DFT results

BiCaBaF (#129) / HSE06 / volume of the conventional unit cell: 246.3 Å³ / number of atoms in the cell: 8
Mg8O7(O2) (R-3m) / r2SCAN / volume of the unit cell (hexagonal axes): 485.5 Å³ / number of formula units Z: 3
zinc blende HgSe / MACE-MPA-0+D3(BJ) (machine-learned potential) / cell volume V: 237.9 Å³ / number of formula units Z: 4 / volume per atom: 29.74 Å³
AgCu2Al3 (P4/mmm) / PET-OMat-S (machine-learned potential) / unit-cell volume (Z = 1): 86.99 Å³
LaCoAl (P21/c) / r²SCAN+rVV10 / unit cell volume (Z = 4): 249.3 Å³ / volume per atom: 20.77 Å³
B2 MgLa (#221) / r²SCAN+D3 / volume of the unit cell (2 atoms): 61.50 Å³
VPd7 (I4/mmm) / MEAM (force field) / cell volume V: 233.5 Å³ / number of atoms in the cell: 16
KICl2 (C2/c) / PET-MAD-S 1.6 (machine-learned potential) / cell volume V (Z = 4): 602.5 Å³
SrMgPt (Pnma) / r2SCAN / unit cell volume (Z = 4): 288.2 Å³ / volume per atom: 24.02 Å³
Nb7Mn3Si8 (Cmmm) / PBE / unit-cell volume: 542.5 Å³ / number of formula units Z: 2
CuNiO2 (Pmmm) / r2SCAN (remark: doubtful) / unit cell volume (4 atoms): 36.56 Å³
Ni3CoSe2S2 (#35) / SevenNet-l3i5 (machine-learned potential) / conventional cell volume (16 atoms): 284.7 Å³